Simulation summary

cubic TiC (100) covered by hexagonal LaCu2 (0001); r²SCAN+rVV10; work of separation: 2.36 J/m²; shortest distance across: 1.92 Å; contact potential: -0.296 eV
rhombohedral Sb2Te3 (0001) covered by monoclinic MoO2 (10-1); r²SCAN+rVV10 (remark: this method failed a lab check: work of separation); work of separation: 0.24 J/m²
Im-3m W(110) on P63mc MoN(10-11); r²SCAN+rVV10; work of separation: 5.10 J/m²; shortest distance across: 2.00 Å; contact potential: 1.11 eV
cubic ZnS (110) covered by trigonal Cs2PtC2 (10-10); r²SCAN+rVV10; work of separation: 0.217 J/m²; shortest distance across: 3.56 Å; interface dipole: -0.941 eV
tetragonal BaO2 (001) covered by tetragonal SnO (001); r²SCAN+rVV10; work of separation: 1.37 J/m²; shortest distance across: 1.98 Å; interface dipole: 2.23 eV
anti-ThCr2Si2-type La2BiO2 (101) covered by tetragonal Ta5Si3 (211); r²SCAN+rVV10; work of separation: 2.00 J/m²; shortest distance across: 2.02 Å; contact potential: 1.22 eV
CuAu (101)/Pt2Si (101) (ThH2 structure) interface; r²SCAN+rVV10; work of separation: 2.44 J/m²; work of adhesion (at most twice the metal's surface energy): 2.44 J/m²; spacing: 2.14 Å
zircon-type TaBO4 (110) covered by tetragonal FePd (101); r²SCAN+rVV10 (remark: this method failed a lab check: work of separation); work of separation: 1.62 J/m²
pyrochlore La2Zr2O7 (110) covered by perovskite GdScO3 (100); r²SCAN+rVV10; work of separation: 1.18 J/m²; shortest distance across: 2.16 Å; interface dipole: 0.11 eV
I-42m V3S(100) on P-6m2 WN(10-10); r²SCAN+rVV10; work of separation: 3.37 J/m²; shortest distance across: 2.00 Å; contact potential: -1.45 eV
NiAl (110)/Mo2C (110) (ζ-Fe2N structure) interface; r²SCAN+rVV10; work of separation: 3.50 J/m²; work of adhesion (at most twice the metal's surface energy): 3.50 J/m²; contact angle: 41 degrees; spacing: 1.87 Å
ferroelectric orthorhombic HfO2 (100) covered by hexagonal HfB2 (11-20); r²SCAN+rVV10 (remark: this method failed a lab check: work of separation); work of separation: 2.49 J/m²
hexagonal InGaO3 (0001) covered by hexagonal ZnO (0001)A; r²SCAN+rVV10; work of separation: 1.79 J/m²; shortest distance across: 1.80 Å; interface dipole: -0.118 eV
Cmcm BaPd(010) on P-4m2 InGaP2(001) [zincblende (100)]; r²SCAN+rVV10 (remark: this method failed a lab check: work of separation); work of separation: 1.35 J/m²
corundum-type Mg4Nb2O9 (0001) covered by cubic AlSb (111)B; r²SCAN+rVV10; work of separation: 1.57 J/m²; shortest distance across: 1.80 Å; interface dipole: 2.63 eV
P6/mmm NdGa2(0001) on Ama2 Sr2GeSe4(010), fit 2; r²SCAN+rVV10 (remark: this method failed a lab check: work of separation); work of separation: 0.633 J/m²
X1-La2SiO5 (100) covered by CsCl-type TbZn (110); r²SCAN+rVV10 (remark: this method failed a lab check: work of separation); work of separation: 1.29 J/m²
rhombohedral Sb2TeSe2 (0001) covered by cubic ZnSe (111)A; r²SCAN+rVV10; work of separation: 0.374 J/m²; shortest distance across: 3.03 Å; interface dipole: 0.696 eV
orthorhombic PtGe2 (101) covered by bcc Cs (100); r²SCAN+rVV10; work of separation: 1.13 J/m²; shortest distance across: 3.46 Å; contact potential: -2.75 eV
monoclinic ScNbO4 (010) covered by hexagonal GaN (10-10); r²SCAN+rVV10; work of separation: 1.82 J/m²; shortest distance across: 1.97 Å; interface dipole: 0.61 eV
cubic AuZn (110) covered by cubic Cu3Au (110); r²SCAN+rVV10; work of separation: 2.68 J/m²; shortest distance across: 2.42 Å; contact potential: -0.54 eV
cubic Na2Se (111) covered by orthorhombic Pd3B (010); r²SCAN+rVV10 (remark: this method failed a lab check: work of separation); work of separation: 1.02 J/m²
cubic SnTe (100) covered by β-Mn-type Mo3Al2C (100); r²SCAN+rVV10 (remark: this method failed a lab check: work of separation); work of separation: 1.82 J/m²
tetragonal WO3 (001) covered by L12 ScRh3 (100); r²SCAN+rVV10 (remark: this method failed a lab check: work of separation); work of separation: 2.26 J/m²